First-principles data

Compound	Space group	Case	Theory	Remark	Conduction-band effective mass [m₀]
C13H15NO5	P-1	-	r²SCAN+rVV10	-	6.60
triclinic C34H32N2S2	P-1, triclinic	-	r²SCAN+rVV10	-	1.30
rhombohedral RbLi2YCl6	R-3, rhombohedral	-	r2SCAN meta-GGA	doubtful	2.25
tetragonal Ag2MgSiS4	I-42m, tetragonal	-	r2SCAN meta-GGA	-	0.27
orthorhombic Ag2CdHfSe2Te2	Fmm2, orthorhombic	-	r2SCAN meta-GGA	doubtful	0.70
C10H10I2CdN6O2	P-1	-	rVV10	doubtful	4.31
rhombohedral Sc4In3N7	R3m, rhombohedral	-	HSE12s	-	0.56
Lu2O2S	P-3m1	-	r2SCAN meta-GGA	-	0.67
KMn2PdBr8	P-1	-	r²SCAN+U+rVV10	-	1.70
tetragonal Cs2TlZrOF5	I4mm, tetragonal	-	r2SCAN meta-GGA	-	1.30
tetragonal Li2SrCoO4	I-42m, tetragonal	-	r²SCAN+U	-	3.50
monoclinic K2NaPuBr6	P21/c, monoclinic	-	r²SCAN+rVV10	-	46.00
rhombohedral BeZn3Se3S	R3m, rhombohedral	-	GGA-PBEsol	-	0.16
Rb2KNi2F7	I4/mmm	-	r²SCAN+U	-	4.50
tetragonal Cs2MgSnTe4	I-42m, tetragonal	-	HSE06 hybrid DFT	-	0.49
K2AgPS4	P-1	-	r²SCAN+rVV10	-	1.20
monoclinic Zn3Ni2Mn4O12	C2/c, monoclinic	-	r²SCAN+U	-	0.59
ZrS2	-	nanosheet	DFT-LDA	-	0.50
tetragonal Ag2AuTlTiS4	P-42m, tetragonal	-	r2SCAN meta-GGA	-	1.08
LiZrPdGa	F-43m	-	r2SCAN meta-GGA	-	1.10
monoclinic AgCoF3	C2/m, monoclinic	-	r²SCAN+U	-	0.59
triclinic Cs2Sb3O(PO4)3	P-1, triclinic	-	r2SCAN meta-GGA	-	3.30
Sr3Mn2O7	I4/mmm	-	r²SCAN+U	-	0.42
tetragonal Rb3PaSe8	I-42m, tetragonal	-	r²SCAN+rVV10	-	8.10
trigonal ZrP2O6H2	P-3m1, trigonal	-1.6% biaxial strain in the (0001) plane	HSE06+D3	doubtful	1.17
CdInCrS4	Imma	-	r2SCAN meta-GGA	-	0.88
orthorhombic LiNiPdO4	Imma, orthorhombic	-	r²SCAN+U	-	2.80
C2H4N2Se2	P21/c	at 2 GPa	HSE06+D3	doubtful	1.42
C8H5F3N2	P32	-	r²SCAN+rVV10	-	6.80
tetragonal Ba2Ca2As2O	I4/mmm, tetragonal	-	SCAN	-	0.24
tetragonal GaV2O6	P42nm, tetragonal	-	r²SCAN+U	-	5.90
C8H4Br3N	P21/c	-	r²SCAN+rVV10	-	5.40